DFT results

At the DFT-r2SCAN level, AlPtTa (F-43m, No. 216) shows a vibrational frequency with the highest IR intensity of 182 cm^-1, a maximum IR mode intensity of 602 km/mol, a total integrated IR intensity of 786 km/mol and an ωLO,max of 296 cm^-1.

According to DFT-PBEsol, Zn3Mg3P4 (P-43m, No. 215) has a me* of 0.57 m0.

According to r2SCAN+rVV10 with HSE06 band edges, a copper vacancy defect (Vac(Cu)) in HgCu2SiTe2Se2 (C2, No. 5) has a (0/-1) level relative to the valence band maximum of 0.02 eV and a (0/-1) level's depth below the conduction band minimum of 0.82 eV.

At the DFT-r2SCAN level, lead diselenite (PbSe2O5) (P21/c, No. 14) shows a mean phonon frequency ⟨ω⟩ for Pb atoms of 66 cm^-1, a mean phonon frequency ⟨ω⟩ for Se atoms of 242 cm^-1 and a mean phonon frequency ⟨ω⟩ for O atoms of 394 cm^-1.

At the DFT-r2SCAN level, WCa2SrO6 (R3, No. 146) (at 600 K) shows a force from third-order IFCs as % of that from second-order IFCs at classical thermal displacements of 23, a 4ph percentage of the scattering rate of heat-carrying modes of 9 and a percentage of lattice thermal conductivity from wave-like tunnelling of 26.

At the r2SCAN and r2SCAN+rVV10 level, NSe2 (P1) (remark: signs depend on the cell's orientation) shows an electronic EO coefficient r12^el of 10.8 pm/V, an electronic EO coefficient r22^el of 5.61 pm/V, an electronic EO coefficient r61^el of 6.25 pm/V, an electronic EO coefficient r32^el of 2.76 pm/V, an electronic EO coefficient r52^el of -2.02 pm/V and an electronic EO coefficient r63^el of -0.68 pm/V.

At the DFT-r2SCAN level, inverse spinel Zn2SnO4 (Imma) shows a calculated smallest valence-to-conduction band separation at the same k-point of 1.57 eV.

According to DFT-r2SCAN, the (010) face of Cs2RbCoC6N6 (P21/c, No. 14) (terminated by N (out of CN2) over CN (out of CN2), C, Cs, N, C, RbCo, C, N, Cs, C, CN2, CN2 and C, from the bulk band edges) has a conduction band minimum below the vacuum level of 2.69 eV.